Calculated properties

r2SCAN run on SrCaZnS3 (space group Cmcm, No. 63) finished: threshold energy for strong absorption (10 per micrometer) = 4.181 eV, power reflection coefficient at 589 nm = 16.47 %, index of refraction n for 589 nm light = 2.366, k at 589 nm = 0.000, index of refraction n for 193 nm light = 2.279, k at 193 nm = 1.658
HSE06 run on CdTiCl6 (space group R-3, No. 148) finished: threshold energy for strong absorption (10 per micrometer) = 3.273 eV, power reflection coefficient at 589 nm = 15.21 %, index of refraction n for 589 nm light = 2.279, k at 589 nm = 0.000, index of refraction n for 193 nm light = 1.813, k at 193 nm = 0.539
PBEsol run on Na2O (space group Pnma) finished: threshold energy for strong absorption (10 per micrometer) = 2.787 eV, power reflection coefficient at 589 nm = 13.09 %, index of refraction n for 589 nm light = 2.097, k at 589 nm = 0.243, index of refraction n for 193 nm light = 1.495, k at 193 nm = 0.854
HSEsol run on Mn3WO6 (space group R-3, No. 148) (remark: not the ground state) finished: threshold energy for strong absorption (10 per micrometer) = 2.596 eV, power reflection coefficient at 589 nm = 19.84 %, index of refraction n for 589 nm light = 2.606, k at 589 nm = 0.000, index of refraction n for 193 nm light = 2.331, k at 193 nm = 1.027
r2SCAN run on Ba3ZnSe4 (space group R-3c, No. 167), +0.8% [0001] uniaxial strain finished: threshold energy for strong absorption (10 per micrometer) = 3.368 eV, power reflection coefficient at 589 nm = 18.49 %, index of refraction n for 589 nm light = 2.509, k at 589 nm = 0.001, index of refraction n for 193 nm light = 2.071, k at 193 nm = 2.003
r2SCAN run on Zn2C (space group Fm-3m, No. 225) finished: threshold energy for strong absorption (10 per micrometer) = 1.679 eV, power reflection coefficient at 589 nm = 39.34 %, k at 589 nm = 1.002, index of refraction n for 193 nm light = 2.160, k at 193 nm = 2.696